Simulation summary

We ran PET-OMAD-S (machine-learned potential) on Pd₂Cu₂InSn (space group I4mm) and found that its unit cell volume is 195.0 Å³ and its number of atoms in the cell is 12.

When Mo2CoPdSi2 (space group R-3m) is calculated with DFT-LDA, the unit cell volume (hexagonal axes) is 274.1 Å³ and the number of formula units Z is 3.

We ran DFT (PBE) on In₄AlSb₅ (space group Cm) and found that its unit cell volume (20 atoms) is 695.7 Å³ and its volume per atom is 34.78 Å³.

When CeV₂Si₂N (space group P4/mmm) is calculated with DFT (PBE), the unit cell volume (Z = 1) is 87.24 Å³.

When MgSe₂ (space group Pnnm) is calculated with SCAN+rVV10, the unit cell volume (Z = 2) is 136.8 Å³.

We ran r2SCAN meta-GGA on CuPt-ordered InGaP₂ (space group R3m) and found that its unit cell volume (hexagonal axes) is 275.4 Å³ and its number of atoms in the cell is 12.

We ran GFN1-xTB (tight binding) on LiAg₃I₄ (space group C2/m) and found that its unit cell volume (Z = 2) is 449.7 Å³ and its volume per atom is 28.10 Å³.

We ran PET-OMat-S (machine-learned potential) on Mg3ZnO4 (space group R-3m) and found that its unit cell volume (hexagonal axes, 24 atoms) is 234.8 Å³ and its volume per atom is 9.783 Å³.

When ZnCd4S4Se (space group P1) is calculated with HSE06 hybrid DFT, the unit cell volume is 249.5 Å³, the number of formula units Z is 1 and the volume per atom is 24.95 Å³.

When GaBNP (space group P-6m2) is calculated with rVV10, the unit cell volume (Z = 1) is 65.51 Å³.

We ran BEEF-vdW on ScMo(BO3)2 (space group C2/c) and found that its unit cell volume (80 atoms) is 827.2 Å³.

When YNbN2S (space group P-6m2) is calculated with DFT (PBEsol), the unit cell volume is 145.3 Å³ and the number of formula units Z is 2.

When Ta₂Te₃ (space group C2/m) is calculated with vdW-DF-cx, the unit cell volume is 512.6 Å³ and the number of formula units Z is 4.

We ran r2SCAN+SOC on AuTl₃ (space group Pm-3n) and found that its unit cell volume (Z = 2) is 211.1 Å³.

We ran r2SCAN meta-GGA on Pt2Si (space group Fm-3m) and found that its unit cell volume (12 atoms) is 184.7 Å³.

When ZnGeO₃ (space group C2/m) is calculated with r2SCAN meta-GGA, the unit cell volume is 209.3 Å³ and the number of formula units Z is 4.

We ran DFT (PBEsol) on VWMo₂Si₈ (space group Pmmm) and found that its unit cell volume is 157.3 Å³, its number of formula units Z is 1 and its volume per atom is 13.11 Å³.

We ran HSE06 hybrid DFT on Sc₆HfZrCu₄ (space group I4/mmm) and found that its unit cell volume is 468.7 Å³ and its number of formula units Z is 2.

When Ba₂TeI₂ (space group P-3m1) is calculated with r2SCAN+rVV10, the unit cell volume (Z = 1) is 236.6 Å³.

When NbV₂Pb₆ (space group C222) is calculated with r2SCAN meta-GGA, the unit cell volume (Z = 2) is 433.7 Å³ and the volume per atom is 24.10 Å³.

When Nb₆GaAl (space group P-6m2) is calculated with r2SCAN meta-GGA, the unit cell volume (8 atoms) is 139.2 Å³.

When AlBP2 (space group Pm) is calculated with CHGNet 0.3.0 (machine-learned potential), the unit cell volume (Z = 3) is 188.7 Å³.

When CaMgPtGe₂ (space group I-4m2) is calculated with r2SCAN meta-GGA, the unit cell volume is 192.8 Å³, the number of atoms in the cell is 10 and the volume per atom is 19.28 Å³.

When BaAcMnFeO₆ (space group F-43m) is calculated with r2SCAN meta-GGA, the unit cell volume (Z = 4) is 489.6 Å³.

We ran DFT-LDA on BaRh₂Cd (space group R-3m) and found that its unit cell volume (hexagonal axes) is 289.1 Å³ and its number of formula units Z is 3.

We ran r2SCAN+rVV10 on C₁₀H₈CdCl₂N₂ (space group C2/c) and found that its unit cell volume is 1042 Å³, its number of formula units Z is 4 and its volume per atom is 11.33 Å³.

When Sc₂InO (space group R-3m) is calculated with SevenNet-0 (machine-learned potential) (remark: doubtful: it relaxed to a cell whose proportions differ from the given one's by over 8%), the unit cell volume (hexagonal axes) is 200.8 Å³ and the number of atoms in the cell is 12.

We ran PET-OMAD-S+D3(BJ) (machine-learned potential) on C₂₈H₁₆S₂ (space group P2₁/c) and found that its unit cell volume (Z = 2) is 871.2 Å³.

When Sc₄CoNi₂Rh (space group R-3m) is calculated with r2SCAN meta-GGA, the unit cell volume (hexagonal axes, Z = 3) is 383.3 Å³ and the volume per atom is 15.97 Å³.

We ran r2SCAN meta-GGA on RbTaB₆O₁₂ (space group R-3c) and found that its unit cell volume (hexagonal axes) is 1420 Å³ and its number of atoms in the cell is 120.

We ran DFT (PBEsol) on LiInPI (space group R3m) and found that its unit cell volume (hexagonal axes, 12 atoms) is 292.5 Å³.

We ran r2SCAN+rVV10 on Pb2InI5 (space group I4/mcm) and found that its unit cell volume is 1183 Å³, its number of formula units Z is 4 and its volume per atom is 36.98 Å³.